First-principles data

At the r2SCAN meta-GGA level, Al2Au3Pd [C2/m] shows a density of states at the Fermi level with spin-orbit coupling of 0.28 per eV per atom. At the r2SCAN meta-GGA level, Ga4PtBa [Pmma] shows a density of states at the Fermi level with spin-orbit coupling of 0.27 per eV per atom. At the r2SCAN meta-GGA level, Au2Fe [C2/m] shows a density of states at the Fermi level with spin-orbit coupling of 0.47 per eV per atom. According to r2SCAN meta-GGA, PtNb6Ti [Amm2] has a density of states at the Fermi level with spin-orbit coupling of 0.95 per eV per atom and a cohesive energy per atom with spin-orbit coupling (SOC) of 6.23 eV atom⁻¹. At the r2SCAN meta-GGA level, CoFeAcSi2 [I-4m2] shows a density of states at the Fermi level with spin-orbit coupling of 0.54 per eV per atom. At the r2SCAN meta-GGA level, Sn2ZnNa4Rb2 [C2/m] shows a density of states at the Fermi level with spin-orbit coupling of 0.08 per eV per atom. According to r2SCAN meta-GGA, ordered ZrSn0.5Si0.5Te [P-4m2] has a density of states at the Fermi level with spin-orbit coupling of 0.15 per eV per atom. At the r2SCAN+U+rVV10 level, MnPb2CsBr8 [P-1] shows a density of states at the Fermi level with spin-orbit coupling of 0.17 per eV per atom. According to r2SCAN meta-GGA, Hf3Ir2In3 [P-62m] has a density of states at the Fermi level with spin-orbit coupling of 0.29 per eV per atom. According to r2SCAN meta-GGA, PtCr2MoN [P4/mmm] has a density of states at the Fermi level with spin-orbit coupling of 0.60 per eV per atom. According to r2SCAN meta-GGA, NiHf2Si3 [Fmmm] has a density of states at the Fermi level with spin-orbit coupling of 0.16 per eV per atom and a cohesive energy per atom with spin-orbit coupling (SOC) of 5.77 eV atom⁻¹. According to r2SCAN meta-GGA, GaIr3Sc2 [P-3m1] has a density of states at the Fermi level with spin-orbit coupling of 0.04 per eV per atom.